{"compound": "NiSc2Tl", "space_group": "P4/mmm", "method": "MS0", "density of states within about 0.2 eV of the Fermi level [states/eV per atom]": 0.527, "mean Fermi velocity [10⁵ m/s]": 5.312}